First-principles data

Zr2Cu2GeSiAs2 (P-4m2); r²SCAN; ωp 3.18 eV; Fermi velocity vF (rms) 6.75 ×10⁵ m/s; λ × ρ0 34.5 ×10⁻¹⁶ Ω m²; lowest plasma frequency ωp 1.95 eV; largest principal plasma frequency 3.65 eV; product of resistivity and electron mean free path along the most favourable axis 27.5 ×10⁻¹⁶ Ω m²
Ba2RhCuGa6 (R-3m); r²SCAN; ωp 3.02 eV; Fermi velocity vF (rms) 4.36 ×10⁵ m/s; λ × ρ0 24.9 ×10⁻¹⁶ Ω m²; lowest plasma frequency ωp 2.86 eV; largest principal plasma frequency 3.32 eV; product of resistivity and electron mean free path along the most favourable axis 22.1 ×10⁻¹⁶ Ω m²